DFT results

r2SCAN+rVV10 run on film of bcc Na(110) on oP10-CrB4(001) finished: work per unit area to separate the interface into two free surfaces = 1.64 J/m^2, shortest film–substrate distance = 2.71 Å, contact potential difference Φ(Na) − Φ(CrB4) = -1.95 eV
r2SCAN+rVV10 run on film of tetragonal ZrO2(100) on cubic BeSe(110) finished: work per unit area to separate the interface into two free surfaces = 1.74 J/m^2, shortest film–substrate distance = 1.59 Å, interface dipole Δ = -2.56 eV
r2SCAN+rVV10 run on Fm-3m Pb(100) on R-3m BaTiF6(11-20) (remark: this method failed a lab check: work of separation) finished: work per unit area to separate the interface into two free surfaces = 0.272 J/m^2
r2SCAN+rVV10 run on film of cubic ZrMo2(111) on rock-salt NdSb(100) finished: work per unit area to separate the interface into two free surfaces = 2.46 J/m^2, shortest film–substrate distance = 2.69 Å, contact potential difference Φ(ZrMo2) − Φ(NdSb) = 0.78 eV
r2SCAN+rVV10 run on film of rock-salt TbAs(100) on cubic NiAl(110) finished: work per unit area to separate the interface into two free surfaces = 1.63 J/m^2, shortest film–substrate distance = 2.54 Å, contact potential difference Φ(TbAs) − Φ(NiAl) = -0.974 eV
r2SCAN+rVV10 run on film of γ′-Cu3Al(100) on tetragonal MgF2(100) (remark: this method failed a lab check: work of separation) finished: work per unit area to separate the interface into two free surfaces = 0.373 J/m^2
r2SCAN+rVV10 run on film of tetragonal Ir3Si(110) on cubic AlAs(110) (remark: this method failed a lab check: work of separation) finished: work per unit area to separate the interface into two free surfaces = 3.68 J/m^2
r2SCAN+rVV10 run on film of wurtz-stannite Cu2CdSiS4(010) on fergusonite GdNbO4(110) finished: work per unit area to separate the interface into two free surfaces = 0.67 J/m^2, shortest film–substrate distance = 1.99 Å, interface dipole Δ = 1.60 eV